First-principles data

Within PBEsol, Nb₁₅Fe₁₆Sb₁₆ [I4̄3m] is found to have a mass density of 8.63 g/cm³, an E_compound − E_competing phases of 52 meV atom⁻¹ and a total DOS at the Fermi energy of 0.25 per eV per atom.
Within r2SCAN, Cu3TaO4 [I-42m] is found to have a mass density of 7.26 g/cm³, an E_compound − E_competing phases of 260 meV atom⁻¹, an E_coh of 5.26 eV/atom and a total DOS at the Fermi energy of 0.12 per eV per atom.
ScTi₃C₃ [Pm3̄m] was studied in r2SCAN, where its mass density equals 4.39 g/cm³, its E_coh equals 6.44 eV/atom and its total DOS at the Fermi energy equals 0.59 per eV per atom.
Within r2SCAN, Cr₃Pd [Cmmm] is found to have a mass density of 7.72 g/cm³, an E_coh of 3.61 eV/atom and a total DOS at the Fermi energy of 0.585 per eV per atom.
MnCoIrSn [Pmmm] was studied in PBEsol, where its mass density equals 12.43 g/cm³, its avg. NN distance rNN equals 2.651 Å, its lattice parameter a equals 3.513 Å, its lattice parameter b equals 3.971 Å, its lattice parameter c equals 4.069 Å and its ⟨d⟩ from the Ir site to its 14 NNs equals 2.840 Å.
Within r²SCAN+rVV10, La2SbTe3 [P-4m2] is found to have a mass density of 6.88 g/cm³, an E_compound − E_competing phases of -2 meV atom⁻¹, an E_coh of 4.68 eV/atom and a total DOS at the Fermi energy of 0.14 per eV per atom.
Within HSE06, Lu₂ScCr₆N₉ [R3̄] is found to have a mass density of 7.66 g/cm³ and an E_compound − E_competing phases of 65 meV atom⁻¹.
amorphous La72Al15Hf13 oxynitride with 41% N was studied in r²SCAN+rVV10 (remark: a learned potential made the glass), where its ρ equals 6.305 g/cm³, its E equals 83.196 GPa, its average coordination number of the cations equals 5.536, its average distance between bonded atoms equals 2.380 Å and its formation energy equals -2.695 eV/atom.
amorphous As25Ge7Sb6Te62 was studied in r²SCAN+rVV10 (remark: a learned potential made the glass), where its ρ equals 5.469 g/cm³, its E equals 20.444 GPa, its mean number of nearest neighbours equals 2.590, its average distance between bonded atoms equals 2.708 Å and its formation energy equals 0.087 eV/atom.
antiperovskite Sc₃InN was studied in r2SCAN, where its mass density equals 4.95 g/cm³, its E_compound − E_competing phases equals -113 meV atom⁻¹, its E_coh equals 5.13 eV/atom and its total DOS at the Fermi energy equals 0.47 per eV per atom.
MgBi₂ [I4/mmm] was studied in r²SCAN+rVV10 (remark: elastically unstable), where its mass density equals 8.56 g/cm³.
Li2Ti2NbN5 [C2/m] (no spin) was studied in r2SCAN, where its mass density equals 4.69 g/cm³ and its E_coh equals 5.71 eV/atom.
CsMgAlP₂ [C2/m] was studied in r2SCAN, where its mass density equals 2.965 g/cm³, its avg. NN distance rNN equals 2.675 Å, its lattice parameter a equals 13.42 Å, its lattice parameter b equals 4.112 Å, its lattice parameter c equals 10.11 Å and its interaxial angle β in the conventional cell equals 98.82 °.
Be₄BCl₃F₈ [Amm2] was studied in r2SCAN, where its mass density equals 1.89 g/cm³, its E_compound − E_competing phases equals 24 meV atom⁻¹ and its E_coh equals 4.90 eV/atom.
Within r2SCAN, Ti₄CuAgAl₆ [C2/m] is found to have a mass density of 4.669 g/cm³, an avg. NN distance rNN of 2.742 Å, a lattice parameter a of 7.825 Å, a lattice parameter b of 7.792 Å, a lattice parameter c of 6.427 Å and an interaxial angle β in the conventional cell of 107.7 °.
Within PBEsol, Co₂PtCu₃ [Amm2] is found to have a mass density of 11.77 g/cm³, an avg. NN distance rNN of 2.461 Å, a lattice parameter a of 4.173 Å, a lattice parameter b of 2.595 Å, a lattice parameter c of 13.12 Å and an average distance between Cu and its 12 nearest neighbours of 2.559 Å.